Simulation summary

Compound, Symmetry, System, Method, Result
hexagonal ZrTa2AlC2, P63/mmc, "neutral Zr on the Al site (Zr_Al), 48-atom cell, from the pure elements", GGA-PBEsol, defect formation energy 1.07 eV
orthorhombic Cu3TiTe2Se2, Cmm2, -, r²SCAN, reflectance (450 nm) 32 %; reflectance (550 nm) 36 %; reflectance (633 nm) 28 %; reflectance (650 nm) 26 %